Hf₀.₄₉Ta₀.₂₃Mg₀.₁₇Al₀.₁₁O₁.₈₉ glass was studied in r2SCAN+rVV10 (remark: a learned potential made the glass; this method failed its lab check; its conductivities tend to be low), where its κ_AF(600 K) equals 0.955 W/m-K.
Within r2SCAN+rVV10, amorphous Al36Si34Y30 oxynitride with 11% N (remark: a learned potential made the glass; this method failed its lab check; its conductivities tend to be low) is found to have a κ_AF(100 K) of 0.411 W/m-K, a κ_AF(150 K) of 0.584 W/m-K, a κ_AF(200 K) of 0.707 W/m-K, a κ_AF(250 K) of 0.796 W/m-K, a κ_AF(400 K) of 0.947 W/m-K and a κ_AF(500 K) of 0.997 W/m-K.
Ti₀.₈₅Bi₀.₁₅O₁.₉₂₅ glass was studied in r2SCAN+rVV10 (remark: a learned potential made the glass; this method failed its lab check; its conductivities tend to be low), where its κ_AF(600 K) equals 1.27 W/m-K.
Within r2SCAN+rVV10, Ga₁₉Ge₂₅Se₄₆Te₁₀ glass (remark: a learned potential made the glass; this method failed its lab check; its conductivities tend to be low) is found to have a κ_AF(600 K) of 0.197 W/m-K.
Ag₁₅Se₈Si₂₁Te₅₆ glass was studied in r2SCAN+rVV10 (remark: a learned potential made the glass; this method failed its lab check; its conductivities tend to be low), where its κ_AF(600 K) equals 0.146 W/m-K.
Within r2SCAN+rVV10, Sn₀.₃₈In₀.₃₂Si₀.₃O₁.₈₄ glass (remark: a learned potential made the glass; this method failed its lab check; its conductivities tend to be low) is found to have a κ_AF(600 K) of 0.734 W/m-K.
Within r2SCAN+rVV10, SiAlCaOxNy glass (Si:Al:Ca = 60:23:17, O:N = 41:59) (remark: a learned potential made the glass; this method failed its lab check; its conductivities tend to be low) is found to have a κ_AF(100 K) of 0.454 W/m-K, a κ_AF(150 K) of 0.697 W/m-K, a κ_AF(200 K) of 0.878 W/m-K, a κ_AF(250 K) of 1.01 W/m-K, a κ_AF(400 K) of 1.24 W/m-K and a κ_AF(500 K) of 1.32 W/m-K.
Within r2SCAN+rVV10, Ti₀.₆₈Bi₀.₃₂O₁.₈₄ glass (remark: a learned potential made the glass; this method failed its lab check; its conductivities tend to be low) is found to have a κ_AF(600 K) of 1.04 W/m-K.